formula, space group, case, method, calculated E_gap [eV], observed
BiClF2, P-3m1, -, DFT (r2SCAN), 3.15, -
tetragonal HfZrSi2, "P4/mmm, #123", -, DFT (r2SCAN), 0.00, -
rhombohedral LuZnPO, "R-3m, #166", -, hybrid DFT (HSE06), 1.77, -
rhombohedral Ba3B2S6, "R-3c, #167", -, hybrid DFT (HSE06), 3.96, -
hexagonal TlBiHgF6, "P-6, #174", -, hybrid DFT (HSE06), 3.14, -
tetragonal lead titanate, -, -, hybrid DFT (HSE06), 2.93, -
trigonal B2AlP2As, "P3m1, #156", -, DFT (PBE), 0.00, -
zinc-blende indium phosphide, -, 8 GPa, SCAN, 1.53, "InP (cubic (-43m), F-43m) at ambient pressure: band gap = 1.35 eV"